Simulation summary

At the r2SCAN meta-GGA level, Ir4La9RbO24 (I4/m, tetragonal) shows a gap slope with pressure of -1.3 meV/GPa, a computed gap slope with log volume of 0.16 eV, a computed least direct gap slope with log volume of 0.04 eV, a log moment slope with log volume of 0.13 and a hydrostatic bulk modulus of 124 GPa. At the DFT (PBEsol) level, CuAg2AsTe4 (I-4, tetragonal) (under biaxial strain of +2% in the (110) plane) shows a density of states within about 0.2 eV of the Fermi level of 0.387 states/eV per atom, an energy relative to the unstrained cell of 5.068 meV/atom and a mean in-plane stress, positive in tension of 1.382 GPa. At the r2SCAN meta-GGA level, Cu2AgYSr2O7 (Ima2, orthorhombic) shows a density of 6.02 g/cm³. At the HSE06 hybrid DFT level, AlPt2Ti2Sb(101) (I-42d, tetragonal) (TiSb-terminated, with Pt beneath, from the bulk band edges) shows a surface electron affinity of 3.27 eV. At the r2SCAN shifted to the HSE06 gap level, NpLaLi2F8 (I-4, tetragonal) shows an onset of direct absorption at 1 per μm of 4.18 eV, a computed onset above band gap of 0.10 eV, an onset of direct absorption at 10 per μm of 6.00 eV, a direct absorption at 589 nm of 0.00 per μm and an efficiency of an ideal solar cell 0.5 μm thick by direct absorption of 0.0 %. At the r2SCAN meta-GGA level, MoNi3Te4 (P-43m, cubic) shows a site moments (Ni) of 0.37 μB, a site moments (Mo) of 0.14 μB and a site moments (Te) of 0.03 μB. At the DFT (PBEsol) level, BeHg3Te4 (R3m, rhombohedral) shows a bulk modulus of 44 GPa. At the r2SCAN+rVV10 level, Ru2La5Te2 (Cmce, orthorhombic) shows a mean Bader charge (La) of 1.24 e, a mean Bader charge (Ru) of -1.79 e and a mean Bader charge (Te) of -1.32 e. According to r2SCAN+rVV10, cobalt(10-10) [P63/mmc] covered by Mn2Au(110) [I4/mmm] has a work of separation of 3.46 J/m², a shortest distance across of 2.50 Å and a contact potential of -0.129 eV. According to r2SCAN meta-GGA, Sn3PtNi2La3 (P-62m, hexagonal) has a shear modulus of 46.3 GPa, a Young's modulus of 119 GPa, a Poisson ratio of 0.28, a density of 8.78 g/cm³, a hydrostatic bulk modulus of 89.3 GPa and a universal anisotropy index of 0.20. At the r2SCAN meta-GGA level, BiSnTi (Fddd, orthorhombic) shows a field gradient Vzz (Ti) of -4.39 ×10²¹ V/m², a field gradient's asymmetry (Ti) of 0.43, a quadrupole coupling size (Ti) of 26.2 MHz, a highest NQR line (Ti) of 5.51 MHz, a field gradient Vzz (Sn) of -28.2 ×10²¹ V/m² and a field gradient's asymmetry (Sn) of 0.49. According to DFT-LDA, NiPdCaP2(100) (I-4m2, tetragonal) (4.0-Å-thick slab) has a computed band gap of 0.00 eV.